CdS (space group P63mc), S on the Cd site, 2b site (1/3, 2/3, 0.25) by r2SCAN+rVV10 with HSE06 band edges -> ε(+1/+2) − Ev 0.16 eV, Ec − ε(+1/+2) 2.02 eV, ε(0/+1) − Ev 0.74 eV, Ec − ε(0/+1) 1.44 eV, ε(-1/0) − Ev 1.74 eV, Ec − ε(-1/0) 0.44 eV
diamond cubic Si (space group Fd-3m), pair made of a Te substitutional and a Bi substitutional by r2SCAN -> ε(+1/+3) − Ev -0.10 eV, ε(0/+1) − Ev 0.71 eV
ScTaO4 (space group Pnc2), Ta on Sc's site by HSE06 -> ε(+1/+2) − Ev 4.47 eV, Ec − ε(+1/+2) 0.77 eV, ε(0/+1) − Ev 4.84 eV, Ec − ε(0/+1) 0.40 eV, ε(-1/0) − Ev 4.85 eV, Ec − ε(-1/0) 0.39 eV
2H-WS2 (space group P63/mmc), Cl on S's site next to O on S's site by HSE06 (remark: at or just beyond a band edge in HSE06) -> ε(-1/0) − Ev 1.55 eV, Ec − ε(-1/0) -0.04 eV
Ba2Ti4O9F2 (space group C2/m), vacancy on the F sublattice by HSE06 (remark: further charges may be stable) -> ε(0/+1) − Ev 4.08 eV, Ec − ε(0/+1) 0.03 eV
MgTe (space group F-43m), Li on Mg's site by DD-RSH-CAM (remark: further charges may be stable) -> ε(0/+1) − Ev 0.73 eV, Ec − ε(0/+1) 3.30 eV, ε(-1/0) − Ev 0.84 eV, Ec − ε(-1/0) 3.20 eV
Sc2(SeO3)3 (space group P63/m), Mg at the Sc position by HSE06 (remark: further charges may be stable) -> ε(-1/0) − Ev 0.86 eV, Ec − ε(-1/0) 4.85 eV
half-Heusler ScAuSn, Mg at the Sc position by r2SCAN with HSE06 band edges -> ε(-1/0) − Ev 0.03 eV, Ec − ε(-1/0) 0.28 eV
Ba2HfTiO6 (space group P4mm), F at the O position, Wyckoff site 1b, x = 0.5, y = 0.5, z = 0.96 by HSE06 (remark: further charges may be stable) -> ε(0/+1) − Ev 3.42 eV, Ec − ε(0/+1) 0.64 eV
ScVO4 (space group Cmcm), native vanadium interstitial by r2SCAN with HSE06 band edges -> ε(+3/+4) − Ev 2.05 eV, Ec − ε(+3/+4) 2.58 eV, ε(+2/+3) − Ev 2.31 eV, Ec − ε(+2/+3) 2.31 eV, ε(+1/+2) − Ev 3.45 eV, Ec − ε(+1/+2) 1.18 eV
4H-SiC (space group P63mc), Ru on C's site, site 2a at 0 0 0.19 by HSE06 -> ε(+1/+2) − Ev 0.58 eV, Ec − ε(+1/+2) 2.56 eV, ε(0/+1) − Ev 1.00 eV, Ec − ε(0/+1) 2.14 eV, ε(-1/0) − Ev 2.82 eV, Ec − ε(-1/0) 0.33 eV
In2(CN2)3 (space group R-3c), Cr at the In position by HSE06 (remark: further charges may be stable) -> ε(0/+1) − Ev 0.16 eV, Ec − ε(0/+1) 3.21 eV